crystal	symmetry	case	method	remark	result	experiment
BrIPuSe<sub>2</sub>	P-1, no. 2	-	r2SCAN+rVV10	-	Br quadrupolar coupling constant C<sub>Q</sub> (absolute value) 63.6 MHz; highest nuclear quadrupole resonance frequency of bromine 35.4 MHz	-
Ag<sub>2</sub>F<sub>6</sub>V	P4<sub>2</sub>/mnm, no. 136	-	r2SCAN+U	-	AFM ordering temperature (T<sub>N</sub>) 1.4 K; mean-field ordering temperature 1.8 K; paramagnetic Curie temperature θ<sub>p</sub> 0.44 K; spin wave (SW) bandwidth W<sub>SW</sub> 1.4 meV; max. magnon speed 0.29 km/s	-
Bi<sub>4</sub>GeS<sub>7</sub>	Cm, no. 8	n-type conduction	HSE06 with spin–orbit coupling	-	peak thermoelectric power factor per relaxation time at room temperature 2.5 ×10¹⁰ W/(m K² s); peak thermoelectric power factor per relaxation time at 600 K 6.6 ×10¹⁰ W/(m K² s); peak thermoelectric power factor per relaxation time at 900 K 11 ×10¹⁰ W/(m K² s)	-
AgSO4	P-1	-	r2SCAN meta-GGA	-	elastic stiffness constant C<sub>11</sub> 52.3 GPa; elastic stiffness constant C<sub>12</sub> 15.5 GPa; elastic stiffness constant C<sub>13</sub> 37.7 GPa; elastic stiffness constant C<sub>22</sub> 50.2 GPa; elastic stiffness constant C<sub>23</sub> 27.0 GPa; elastic stiffness constant C<sub>33</sub> 63.6 GPa	-
AgBaNdTe<sub>3</sub>	Cmcm, no. 63	-	r2SCAN+rVV10	-	ΔE<sub>f</sub> -1.51 eV per atom	-
La<sub>2</sub>Ni<sub>2</sub>Zn	C2/c, no. 15	-	r2SCAN meta-GGA	-	absorptive part of the interband relative permittivity at 3 eV 14; absorptive part of the interband relative permittivity at 5 eV 5.1	-
CaCuF<sub>5</sub>	C2/c, no. 15	O substituting for F (site 1 of 3), 10% O doping	PBEsol+D3	not the ground state; doubtful: the moment doesn't fit the electron count, so bands are partly filled on this k-mesh	total magnetic moment per cell 3.8 Bohr magnetons; maximum local spin moment 0.800 Bohr magnetons	-
HgKLiSe<sub>2</sub>	C2/m, no. 12	-	r2SCAN with spin–orbit coupling	-	valence-band spin splitting 0.00 meV; valence-band spin-splitting strength α<sub>v</sub> 0.00 eV Å; spin splitting Δ<sub>CB</sub> 0.00 meV; conduction band spin splitting parameter α<sub>c</sub> 0.00 eV Å	-
ordered Al<sub>0.625</sub>In<sub>0.375</sub>	Amm2, no. 38	-	DFT (PBEsol)	-	mean separation ⟨d⟩ between indium and its 12 closest neighbors 3.183 Å	-
(010) baddeleyite titania surface	-	outermost layer a half layer of O, subsurface O	r2SCAN meta-GGA	-	surface energy per unit area 1.40 J m-2	TiO2 (rutile, P42/mnm): mean surface energy 2.2 J/m² (anhydrous surface)
Hg2InAlCl4 (mercury indium aluminum chloride)	Cm, #8	-	HISS	-	computed smallest direct gap 1.224 eV	-
Fe<sub>2</sub>Li<sub>3</sub>NaO<sub>24</sub>P<sub>6</sub>Ti<sub>2</sub>	R3, no. 146	-	r2SCAN+U	-	total magnetic moment per atom 0.00 μ_B/atom	-
As<sub>2</sub>PSSc<sub>4</sub>	P2/m, no. 10	-	r2SCAN meta-GGA	-	EPC constant λ 0.18; partial λ of the lowest three phonon branches relative to λ<sub>tot</sub> 9 %; superconducting T<sub>c</sub> 0.00 K; superconducting Tc from anisotropic theory 0.00 K; phonon-enhanced Sommerfeld coefficient 5.1 mJ/(K² mol of formula units); N(E<sub>F</sub>) for both spins 0.23 per eV per atom	-
Ti2TaNb4	R-3m	-	r2SCAN meta-GGA	-	total magnetic moment per atom 0.22 μ_B/atom	-
skutterudite CeP<sub>12</sub>Ru<sub>4</sub>	-	-	r2SCAN0	in its own antiferromagnetic order	total magnetic moment per atom 0.00 μ_B/atom	-
Al<sub>3</sub>Ca<sub>2</sub>Cu	R-3m, no. 166	-	r2SCAN+SOC	-	mean atomic volume 20.0 Å^3/atom	-
CaGa<sub>2</sub>P<sub>2</sub>	P6<sub>3</sub>/mmc, no. 194	vacancy on the Ga sublattice, in the growth environment that most promotes this defect	r2SCAN with HSE06 band edges	further charges may be stable	ΔE<sub>f</sub>(q = -3) with the Fermi energy at the VBM 2.33 eV	-
ordered CdTe<sub>0.75</sub>Se<sub>0.25</sub>	Pmm2, no. 25	-	r2SCAN+rVV10	-	ΔE<sub>f</sub> -0.56 eV per atom	-
La<sub>2</sub>SeSn	I4<sub>1</sub>/amd, no. 141	-	r2SCAN+rVV10	-	bulk modulus B 59 GPa	-
CuGeHf	P6<sub>3</sub>mc, no. 186	in the unit cell of HfCuSn	HSE06 hybrid DFT	-	min. optical phonon freq. at Γ (imag. as negative) 80.73 cm^-1	-
Ag<sub>5</sub>LaRa<sub>2</sub>S<sub>6</sub>	C2/m, no. 12	-	r2SCAN+rVV10	-	computed bandgap energy 1.74 eV	-
Ba3VO6	Cmc21	-	r2SCAN meta-GGA	-	energy above the hull (EAH) 99 meV/atom; cohesion energy 5.59 eV per atom; density 4.69 g/cc	-
ScNbNi2Sn2	R3m	-	r2SCAN meta-GGA	-	refractive index for light polarized perpendicular to the c axis 4.623; index of refraction for c-polarized light 4.466	-
GeIO<sub>6</sub>Rb	P312, no. 149	n-type conduction	HSE06 with spin–orbit coupling	-	peak thermoelectric power factor per relaxation time at room temperature 3.4 ×10¹⁰ W/(m K² s); peak thermoelectric power factor per relaxation time at 600 K 9.2 ×10¹⁰ W/(m K² s); peak thermoelectric power factor per relaxation time at 900 K 16 ×10¹⁰ W/(m K² s)	-
IrCu4Zn4	I4/mmm	-	r2SCAN meta-GGA	-	principal EFG component V<sub>zz</sub> at the Cu site -3.17 ×10²¹ V/m²; EFG asymmetry parameter η at the Cu site 0.82; Cu quadrupolar coupling constant C<sub>Q</sub> (absolute value) 16.8 MHz; highest nuclear quadrupole resonance frequency of copper 9.31 MHz; principal EFG component V<sub>zz</sub> at the Zn site -2.75 ×10²¹ V/m²; EFG asymmetry parameter η at the Zn site 0.97	-
MgSiSr	Pnma, no. 62	-	GW (G0W0@HSE06)	-	computed smallest direct gap 0.51 eV; Z(VBM) 0.75; Z(CBM) 0.76; computed E<sub>gap</sub> with SO coupling 0.50 eV; computed smallest same-k valence-to-conduction gap with SOC 0.50 eV	-
RbSc<sub>5</sub>Te<sub>8</sub>	C2/m, no. 12	uniaxially strained by +2% along [100]	SOGGA11	-	computed smallest direct gap 0.614 eV	-
Ag<sub>3</sub>CaSr	Cmcm, no. 63	-	r2SCAN meta-GGA	-	computed bandgap energy 0.00 eV	-
MgCd4Se5	I-4	V on Mg's site, in the growth that favours it most	r2SCAN+rVV10 with HSE06 band edges	-	E<sub>form</sub> (E<sub>F</sub> at midgap) 0.49 eV	-
ErAG (ErAG)	-	-	HSE06+D3	-	Debye temperature 646 K	Debye temperature 630 K
AlCuNiTi	Imm2, no. 44	-	HSE06 hybrid DFT	-	computed bandgap energy 0.00 eV	-
Cs4InBr7	C2	-	r2SCAN+rVV10	-	energy above the hull (EAH) 84 meV/atom; cohesion energy 3.02 eV per atom; density 4.00 g/cc	-